Calculated properties

r²SCAN predicts that Fe₄La₂Sb₅ in Cm has a mean atomic volume of 23.3 Å3/atom.
r²SCAN predicts that Au₄In₃Si in Pmm2 has a Fermi-level DOS including spin-orbit effects of 0.28 per eV per atom.
r2SCAN+rVV10 with HSE06 band edges gives a C substitutional on O (C_O) in tin monoxide in Pmn2₁ (in the growth environment that most promotes this defect) a ΔEf(q = -2) with the Fermi energy at the VBM of 6.21 eV.
HSE06, of the electrons alone, at long wavelengths gives orthorhombic bismuth niobate a birefringence of 0.056 and an index of refraction of 2.251.
HSE gives Na2RhTeO6 in R3 a calculated smallest direct band-gap energy Eg,dir of 2.07 eV.
r²SCAN gives CuGe₂Sr in Cmcm a 11 component of the elastic stiffness tensor in Voigt notation of 91.4 GPa, a 12 component of the elastic stiffness tensor in Voigt notation of 44.3 GPa, a 13 component of the elastic stiffness tensor in Voigt notation of 39.0 GPa, a 22 component of the elastic stiffness tensor in Voigt notation of 126 GPa, a 23 component of the elastic stiffness tensor in Voigt notation of 58.3 GPa and a 33 component of the elastic stiffness tensor in Voigt notation of 113 GPa.
HSE predicts that the Si–Si complex (Si_Zn–Si_Zn) in zinc oxide (remark: Si_Zn–Si_Zn(+4) may not be converged) has a spin magnetic moment in the +4 charge state of 0 μ_B.
r2SCAN with HSE06 band edges predicts that a Ni₂Si contact on diamond (110) (remark: this method failed its lab check) has a φBn of 4.33 eV and a φBp of 0.97 eV.
rVV10 predicts that WZrMo2S8 in P-6m2 has a K0 of 54 GPa.
r2SCAN+rVV10 predicts that Cs₃Pa₃S₈U in R3̄m has an energy above the ground-state hull of 48 meV atom⁻¹, a cohesive energy Ec of 5.34 eV atom⁻¹, a theoretical density of 5.69 g cm⁻³ and a formation energy with SOC of -1.763 eV atom⁻¹.
r²SCAN predicts that C₄IrY₃ in Immm has a number of electrons in occupied 4d states per Y atom of 2.0, an occupied Y 4d band center relative to the Fermi level of -3.40 eV, a number of electrons in occupied 5d states per Ir atom of 7.6, an occupied Ir 5d band center relative to the Fermi level of -3.36 eV, a number of electrons in occupied 2p states per C atom of 3.2 and an occupied C 2p band center relative to the Fermi level of -4.45 eV.
r2SCAN shifted to the HSE06 gap predicts that Na₆Sn₂Zn in C2/m has a calculated absorption edge offset above Eg of 0.56 eV, a direct optical absorption onset E_onset at 10 μm⁻¹ of 1.16 eV, a coefficient of direct absorption for 589 nm light of 60 per μm and a η_max of an ideal 0.5 μm thick solar cell (direct transitions only) of 0.7 %.